DFT-PBEsol run on Cd₅ZnS₂Te₄ (P3m1) finished: conventional cell volume = 357.2 Å³, number of atoms in the cell = 12, volume per atom = 29.76 Å³
DFT-HSE06 run on CuPt-ordered In₀.₅Al₀.₅P finished: unit cell volume (hexagonal axes, 12 atoms) = 275.1 Å³, volume per atom = 22.93 Å³
DFT (LDA) run on cubic ZrO2 (Fm-3m) finished: unit cell volume (Z = 4) = 127.5 Å³
DFT-HSE06 run on LaYSc₂Au₄In₄ (C2/m) finished: conventional cell volume (Z = 2) = 547.5 Å³
DFT-r2SCAN run on CuMg₂V₂O₈ (P2₁/c) finished: volume of the conventional unit cell (26 atoms) = 287.3 Å³
rVV10 run on SrBi₂O₄ (R3̄m) finished: conventional cell volume (hexagonal axes) = 415.2 Å³, number of formula units Z = 3
PET-OMat-S (machine-learned potential) run on La₆InSn₂ (P6̄2m) finished: unit cell volume = 305.7 Å³, number of formula units Z = 1
DFT-r2SCAN run on Hf₃TaAl₈ (R3m) finished: volume of the conventional unit cell (hexagonal axes) = 601.2 Å³, number of formula units Z = 3
DFT-PBEsol run on PdZn₃ (P6̄m2) finished: volume of the unit cell = 56.63 Å³, number of formula units Z = 1
DFT-PBEsol run on AuB2 (P6/mmm) finished: cell volume V (3 atoms) = 31.79 Å³
MACE-MPA-0 (machine-learned potential) run on rock salt silver bromide finished: unit cell volume = 200.4 Å³, number of atoms in the cell = 8
DFT-HSE06 run on Hf₃Nb₃Ru₄Ir₂ (P4/mmm) finished: volume of the unit cell = 196.3 Å³, number of atoms in the cell = 12
DFT-HSE06 run on CaPb₂SnTe₄ (P4/mmm) finished: unit-cell volume (8 atoms) = 268.8 Å³, volume per atom = 33.60 Å³
DFT-r2SCAN run on molybdenum trioxide (P6/mmm) finished: conventional cell volume (12 atoms) = 178.5 Å³, volume per atom = 14.88 Å³
DFT-r2SCAN run on Ti5Rh (C2/m) finished: cell volume V (12 atoms) = 194.7 Å³
optB86b-vdW run on lithium trihydrogen selenite (Pc) finished: unit cell volume = 257.0 Å³, number of formula units Z = 2
r²SCAN+rVV10 run on Fe₃PbGe₂ (P6̄m2) finished: cell volume V = 99.69 Å³, number of formula units Z = 1
DFT-r2SCAN run on Mg3Ru2 (P4132) finished: unit-cell volume = 330.0 Å³, number of atoms in the cell = 20
optPBE-vdW run on ZrTi₂VGe₂ (P4mm) finished: cell volume V (6 atoms) = 101.5 Å³
PET-OMat-S (machine-learned potential) run on LiMnSb₂ (P4/nmm) finished: unit cell volume = 170.4 Å³, number of atoms in the cell = 8
SOGGA run on ordered Ge₀.₈Sn₀.₂O (I4) finished: cell volume (20 atoms) = 277.9 Å³
r²SCAN+rVV10 run on Rb₂AuCd (Cmcm) finished: unit cell volume = 585.3 Å³, number of atoms in the cell = 16
HISS run on Hf₄B₂GeZn (P6̄m2) finished: cell volume = 139.5 Å³, number of atoms in the cell = 8
rVV10 run on YAlCl₆ (C2) finished: unit cell volume = 416.5 Å³, number of atoms in the cell = 16, volume per atom = 26.03 Å³
DFT-r2SCAN run on W₃CoB₃ (Cmcm) finished: volume of the conventional unit cell = 285.6 Å³, number of atoms in the cell = 28
DFT-r2SCAN run on Ba₅Mg₄Ag (P4/mmm) finished: unit-cell volume (10 atoms) = 402.7 Å³
SevenNet-l3i5 (machine-learned potential) run on V2MnNi (P4/mmm) finished: cell volume (4 atoms) = 49.60 Å³
r²SCAN+U run on Mn₂O(PO₄) (C2/c) finished: unit cell volume = 369.6 Å³, number of atoms in the cell = 32, volume per atom = 11.55 Å³
DFT-r2SCAN run on Ti2C (Fd-3m) finished: volume of the unit cell = 640.6 Å³, number of formula units Z = 16
PET-OMAD-S (machine-learned potential) run on Ir₈Li₃HgGe₄ (I4/mmm) finished: unit cell volume = 439.2 Å³, number of atoms in the cell = 32, volume per atom = 13.73 Å³
DFT-r2SCAN run on CuInGa₂ (Cmcm) finished: unit cell volume (Z = 4) = 280.5 Å³
DFT-r2SCAN run on La₃Sn₄ (Cmcm) finished: conventional cell volume = 877.5 Å³, number of formula units Z = 4